Simulation summary

tetragonal Cu2BeI4(211) (space group I-42m, #121); r²SCAN+rVV10; surface energy: 0.30 J/m2
orthorhombic Sr4Pt3Ag (space group Pmm2, #25); r2SCAN; resistivity times mean free path along worst axis: 44.5 ×10⁻¹⁶ Ω m²
tetragonal Ru3HgSiGe (space group I4/mmm, #139); r2SCAN; formation energy: -0.15 eV/atom
orthorhombic LaIrSn2 (space group Immm, #71); r2SCAN; formation energy: -0.78 eV/atom
Sr2Au4GaSn3 (space group P-4m2); r2SCAN; width of hyperbolic range: 0.00 eV; mean interband ε2 from 800 to 2500 nm: 27
tetragonal NiTa (space group P4/nmm, #129); GW (G₀W₀@PBE); calculated band gap: 0.00 eV
largely disordered BeW on an a-HfO2 substrate, interfacial oxygen 2 nm⁻²; r²SCAN with HSE06 band edges (remark: a learned potential made the glass; doubtful); hole barrier: 4.002 eV
monoclinic C16H12BClN2 (space group P21, #4); r²SCAN+rVV10 shifted to the HSE06 gap; refractive index at long wavelengths: 1.94; electronic permittivity: 3.78; refractive index at 589 nm: 2.06; birefringence at long wavelengths: 0.330; birefringence at 589 nm: 0.392; onset of direct absorption at 1 per μm: 3.09 eV
monoclinic strontium peroxide (SrO2) (space group C2, #5); r2SCAN; calculated least direct gap: 2.29 eV
triclinic ZnNi9O10 (space group P-1, #2); r²SCAN+U; shear modulus: 104 GPa; Young's modulus: 267 GPa; Poisson ratio: 0.29; density: 6.80 g/cm³; hydrostatic bulk modulus: 211 GPa; universal anisotropy index: 0.11
tetragonal TiCo2Ni (space group P4/mmm, #123); WC; net magnetic moment: 0.42 μB/atom
rhombohedral V2CS2 (space group R-3m, #166), double counting: fixed, bands: r2scan, kelvin: 600; r²SCAN+DMFT at 600 K with a fixed double counting; magnetic ions' share of the states at the poorer edge of the gap by DMFT, taken as 0 if there is no gap or a wide band sets it: 0.00 %
orthorhombic NbNi2Ir (space group Pmmn, #59); r2SCAN; mean Bader charge (Nb): 1.44 e; mean Bader charge (Ni): -0.20 e; mean Bader charge (Ir): -1.04 e
tetragonal Ca2CdIn (space group P4/mmm, #123); PBEsol (remark: without LO-TO splitting); highest zone-center phonon frequency: 161 cm-1
TiCu on diamond(001); r2SCAN; interface energy: 2.38 J/m²
monoclinic MgTe3O8 (space group C2/c, #15); r²SCAN shifted to the HSE06 gap; refractive index at 589 nm (along b): 2.14; refractive index at 589 nm (at 17° from c): 2.22; refractive index at 589 nm (at 43° from a): 2.34
LaYIr2Ge4 (space group Immm); r2SCAN; nearest neighbours (Ir–Ge): 2.47 Å; nearest neighbours (Y–Ge): 2.97 Å; nearest neighbours (La–Ir): 3.25 Å
orthorhombic Sc4TeS2 (space group Cmcm, #63); r2SCAN; interband ε2 (3 eV): 6.0; interband ε2 (5 eV): 7.4
HZO (HfZrO4) (space group I41md, #109), (211) face, terminated by O over Hf, O, O and Zr, from the bulk band edges; r2SCAN; surface ionization energy: 6.90 eV
trigonal La6NiGe2S14 (space group P3, #143), temp. 600 K; r2SCAN; median free path (heat carriers): 23 nm; median speed (heat carriers): 2.5 km/s; median lifetime (heat carriers): 6.7 ps
orthorhombic BaTiOF4 (space group Pbcm, #57); HSE06; electronic permittivity: 2.85; refractive index: 1.69; birefringence: 0.171; reflectance below the gap: 0.066; electronic polarisability: 8.92 Å³ per formula unit
tetragonal CaRu4B4 (space group P42/nmc, #137); r2SCAN; field gradient Vzz (Ca): -0.87 ×10²¹ V/m²; field gradient's asymmetry (Ca): 0.00; quadrupole coupling size (Ca): 0.862 MHz; highest NQR line (Ca): 0.185 MHz; field gradient Vzz (Ru): -9.75 ×10²¹ V/m²; field gradient's asymmetry (Ru): 0.01
orthorhombic La4GaBiN (space group Cmcm, #63); r²SCAN+rVV10; elastic constant (C11): 105 GPa; elastic constant (C12): 45.0 GPa; elastic constant (C13): 28.4 GPa; elastic constant (C22): 86.8 GPa; elastic constant (C23): 45.2 GPa; elastic constant (C33): 105 GPa
orthorhombic Sr2LaNbN4 (space group Pmn21, #31), temp. 600 K; r2SCAN; median free path (heat carriers): 26 nm; median speed (heat carriers): 2.6 km/s; median lifetime (heat carriers): 8.7 ps